Formula  Symmetry  System  Theory  Remark  Result
Ba2AlGeP  P21/m  -  r2SCAN+rVV10  -  shear modulus 16.6 GPa; Young's modulus 42.7 GPa; Poisson ratio 0.28; density 4.16 g/cm³; hydrostatic bulk modulus 31.8 GPa; universal anisotropy index 1.2
Zr2CoCu  P21/m  -  r2SCAN meta-GGA  -  quadrupole coupling size (Cu) 19.5 MHz; highest NQR line (Cu) 9.85 MHz
NaMgRhH6  F-43m  -  r2SCAN meta-GGA  -  volume 9 Å³/atom
tetragonal Nb2CaSrN2O4  I4mm, tetragonal  -  DFT-LDA  doubtful: it includes the strain energy of another functional's geometry  formation energy -2.5 eV/atom
trigonal thallium cobalt bismuth chloride TlCoBiCl6  P312, trigonal  (11-20) facet, film 13.4 angstroms in thickness  DFT (PBEsol)  -  surface electron affinity 5.3 eV
trigonal potassium thallium gallium chloride KTl2GaCl6  P-3m1, trigonal  -  r2SCAN+rVV10 shifted to the HSE06 gap  -  refractive index at long wavelengths 1.77; electronic permittivity 3.15; refractive index at 589 nm 1.81; birefringence at long wavelengths 0.024; birefringence at 589 nm 0.029; Abbe number 31
CsCl-type FeSi  -  +1.5% biaxial (111) strain at constant perpendicular cell length  vdW-DF3-opt2  doubtful: the k-mesh, or the interpolation on it, may be too coarse  density of states within about 0.2 eV of the Fermi level 0.368 states/eV per atom; mean Fermi velocity 1.692 10⁵ m/s
monoclinic potassium silver zinc chloride KAgZnCl4  P2_1/m, monoclinic  -  r2SCAN+rVV10  -  electron effective mass 0.42 m_e
orthorhombic cadmium magnesium sulfide Cd2MgS3  Imm2, orthorhombic  -  PET-OMAD-S (machine-learned potential)  -  mean lattice thermal conductivity at 300 K 8.848 W/(m K); mean lattice thermal conductivity at 300 K with a single isotope of each element 9.118 W/(m K)
rhombohedral Hf-Mo-Be compound HfMo2Be9  R-3m, rhombohedral  -  r2SCAN meta-GGA  -  plasma frequency 2.11 eV; rms Fermi velocity 4.52 ×10⁵ m/s; resistivity times mean free path 51.8 ×10⁻¹⁶ Ω m²; lowest plasma frequency 2.04 eV; highest plasma frequency 2.15 eV; resistivity times mean free path along best axis 48.8 ×10⁻¹⁶ Ω m²
trigonal rubidium bismuth nickel chloride RbBiNiCl6  P312, trigonal  -  r2SCAN+U+rVV10  -  band centre from the valence band top (filled shells, Ni 3d) -3.12 eV; electrons per atom (filled shells, Cl 3p) 5.5; band centre from the valence band top (filled shells, Cl 3p) -1.74 eV
monoclinic vanadium sulfide V5S8  C2/m, monoclinic  300 K  r2SCAN meta-GGA  -  frequency below which heat is carried (50%) 68 cm-1; frequency below which heat is carried (90%) 128 cm-1
Mn4NiRhGaSi  Pmm2  -  r2SCAN meta-GGA  -  formation energy -0.4 eV/atom
C14 TaCo2  P63/mmc  -0.5% biaxial strain in the (0001) plane  mBEEF  -  density of states within about 0.4 eV of the Fermi level 1.272 states/eV per atom
rhombohedral lutetium cobalt hydride LuCoH6  R-3m, rhombohedral  -  DFT (PBEsol)  -  lowest optical phonon at the zone centre (negative if imaginary) 73.69 cm⁻¹; mean electronic relative permittivity 9.575; long-wavelength refractive index (mean over directions) 3.094; birefringence (extraordinary less ordinary index) 0.153
cubic Yb-Ni-Cu compound YbNiCu4  F-43m, cubic  -  r2SCAN meta-GGA  -  interband ε2 (0.5 eV) 119; interband ε2 (0.75 eV) 49; interband ε2 (1 eV) 33; interband ε2 (1.25 eV) 49; interband ε2 (1.5 eV) 30; interband ε2 (2 eV) 24
monoclinic Ge2AsS2  C2/m, monoclinic  -  r2SCAN+SOC  The undoped crystal's own electrons and holes change the coefficient by 10 μV/K or more up to 10²¹ per cm³ at 300 K, up to 10²¹ at 600 K and up to 10²¹ at 900 K, and the second set's often at heavier doping and lower temperature too. Those values hang on the overlap, and on giving electrons and holes the same relaxation time. r2SCAN can close a real gap. HSE06 gives these bands no gap  undoped carriers of each sign (300 K) 2e+21 per cm³; undoped carriers of each sign (600 K) 2e+21 per cm³; undoped carriers of each sign (900 K) 2e+21 per cm³
LuRh3B2  P6/mmm  -  r2SCAN meta-GGA  -  density 10.88 g/cm³; cohesive energy 6.27 eV/atom; states at Fermi level 0.347 per eV per atom
tetragonal strontium lanthanum indium nitride SrLa2InN  P4/mmm, tetragonal  -  r2SCAN+rVV10  -  plasma frequency 2.01 eV; rms Fermi velocity 2.99 ×10⁵ m/s; resistivity times mean free path 38.1 ×10⁻¹⁶ Ω m²; lowest plasma frequency 2.01 eV; highest plasma frequency 2.03 eV; resistivity times mean free path along best axis 36.7 ×10⁻¹⁶ Ω m²
4H-Ge  -  Ge self-interstitial (Ge_{i}), at the allowed chemical potentials that minimize its formation energy  r2SCAN with HSE06 band edges  further charges may be stable  formation energy with Fermi level at valence band top (charge +2) 3.29 eV; formation energy with Fermi level at valence band top (charge +1) 3.71 eV; formation energy with Fermi level at valence band top (charge 0) 3.21 eV
Ba2HfTe4  P21/m  -  r2SCAN+rVV10  -  elastic constant (C46) -4.3 GPa
ScAgF4  P4/mmm  -  SevenNet-0 (machine-learned potential)  -  bulk modulus 87 GPa
PtPb4 on β-Ga2O3(100)  -  -  r2SCAN with HSE06 band edges  this method failed its lab check  electron barrier 0.52 eV; hole barrier 3.67 eV
tetragonal barium magnesium oxide BaMgO2  P4/nmm, tetragonal  -  r2SCAN meta-GGA  -  mean Bader basin volume (Ba) 23.6 Å³; mean Bader basin volume (Mg) 4.7 Å³; mean Bader basin volume (O) 16.0 Å³
monoclinic magnesium molybdenum oxide MgMo2O7  P2_1, monoclinic  -  r2SCAN meta-GGA  has imaginary modes; without LO-TO splitting  highest zone-center phonon 1010 cm-1
tetragonal yttrium cobalt antimonide Y2Co5Sb2  P4/mmm, tetragonal  -  r2SCAN meta-GGA  doubtful  volume 18 Å³/atom
tetragonal AgO  -  -  r2SCAN shifted to the HSE06 gap  -  refractive index at 589 nm (across c) 3.46; refractive index at 589 nm (along c) 3.50
tetragonal silver beryllium tin sulfide Ag2BeSnS4  I-42m, tetragonal  -  r2SCAN meta-GGA  -  electronic permittivity 6.65; ionic permittivity 2.83; refractive index 2.58; birefringence 0.057; reflectance below the gap 0.195; electronic polarisability 26.4 Å³ per formula unit
Hf5Co2In4  Pbam  -  r2SCAN meta-GGA  -  field gradient Vzz (Co) 4.89 ×10²¹ V/m²; field gradient's asymmetry (Co) 0.32; quadrupole coupling size (Co) 49.7 MHz; highest NQR line (Co) 10.5 MHz
monoclinic SrBaGeSe4  P2_1/m, monoclinic  -  r2SCAN+SOC  -  valence spin splitting 0.00 meV; valence spin splitting coefficient α 0.00 eV Å; conduction spin splitting 0.00 meV; conduction spin splitting coefficient α 0.00 eV Å
tetragonal scandium cobalt aluminum germanide Sc2CoAl4Ge2  I4/mmm, tetragonal  -  r2SCAN meta-GGA  -  resistivity at 300 K 23 μΩ cm
hexagonal Hf-Pd-In compound Hf3Pd2In3  P-62m, hexagonal  (10-10) facet, film 6.4 angstroms in thickness  AM05  -  work function 3.8 eV